Computed values

We ran DFT (PBE) on TiWNi4 (#216) and found that its unit cell volume (24 atoms) is 298.3 Å³.
We ran r2SCAN meta-GGA on CsK3Bi2O5 (#8) and found that its unit cell volume is 511.9 Å³ and its number of formula units Z is 2.
When TiAu3In2 (#123) is calculated with MACE-MPA-0 (machine-learned potential), the conventional cell volume (Z = 1) is 117.5 Å³ and the volume per atom is 19.58 Å³.
When MgGeN2 (#156) is calculated with PET-MAD-S 1.6 (machine-learned potential), the unit-cell volume is 47.82 Å³ and the number of formula units Z is 1.
When BaTe3O9 (Pnma) is calculated with HSE06 hybrid DFT, the cell volume is 823.2 Å³, the number of atoms in the cell is 52 and the volume per atom is 15.83 Å³.
We ran AM05 on KBr2 (C2/m) and found that its unit cell volume is 510.5 Å³, its number of atoms in the cell is 12 and its volume per atom is 42.54 Å³.
We ran PBE+D3(BJ) on AuInO2 (#99) and found that its conventional cell volume is 56.27 Å³, its number of formula units Z is 1 and its volume per atom is 14.07 Å³.
When Lu2TaNbSe8 (#3) is calculated with BEEF-vdW, the unit-cell volume is 302.6 Å³ and the number of formula units Z is 1.
When Mo4GaSe8 (#216) is calculated with MACE-MPA-0 (machine-learned potential), the unit cell volume (Z = 4) is 1092 Å³.
When MnFeGaO4 (Imma) is calculated with r2SCAN meta-GGA, the cell volume (28 atoms) is 297.6 Å³.
When NaTlF4 (#166) is calculated with DFT (PBE), the volume of the conventional unit cell (hexagonal axes, 18 atoms) is 260.8 Å³ and the volume per atom is 14.49 Å³.
When Mo3CrAl2C2 (#156) is calculated with DFT (PBEsol), the unit cell volume (Z = 1) is 100.0 Å³ and the volume per atom is 12.50 Å³.
When ThS (Fm-3m) is calculated with RPBE, the conventional cell volume (8 atoms) is 189.8 Å³.
We ran r²SCAN+U on K2Cu3Ge5O14 (#2) and found that its unit-cell volume is 325.0 Å³ and its number of formula units Z is 1.
When BaCeZn2Si2 (#164) is calculated with r2SCAN meta-GGA, the unit cell volume is 144.5 Å³ and the number of formula units Z is 1.
We ran r2SCAN meta-GGA on Ti3Al2 (R-3m) and found that its unit cell volume (hexagonal axes, Z = 3) is 247.5 Å³ and its volume per atom is 16.50 Å³.